Calculated properties

At the optPBE-vdW level, In2Cu4TiSc (space group P4/mmm, No. 123) (33% unlike-species pairs, P4/mmm ordering) (remark: doubtful: it includes the strain energy of another functional's geometry) shows a relative energy vs. the P4/mmm ordering with 100% heteroatomic pairs of 134.8 meV per atom.